DFT results

Compound, Symmetry, Functional, Result
Ba2BiZnO6, "Fm-3m, no. 225", r2SCAN meta-GGA, total spin moment 0.97 μB/formula unit
Ba2CeRuO6, "Fm-3m, no. 225", r2SCAN meta-GGA, net magnetic moment 0.00 μB/formula unit
La4Bi3Te, "I4/mmm, no. 139", r2SCAN+rVV10, total magnetic moment 0.00 μB per formula unit
Ba5Nb4O15, P-3m1, HSE06 hybrid DFT, net magnetic moment per formula unit 0.00 μB